First-principles data

We ran r2SCAN meta-GGA on O5 Se1 W1 (No. 9) (remark: without LO-TO splitting) and found that its top zone-centre optical mode is 1029 cm-1.
When an I atom occupying an O site (IO) in a-O₆₀Ga₄₀ (arithmetic mean over sites) is calculated with HSE06 hybrid DFT (remark: this method failed its lab check; a learned potential made the glass; often metastable; the carrier often lies away from the defect), the E(+/−) - E_VBM is 3.85 eV and the E_CBM - E(+/−) is -0.10 eV.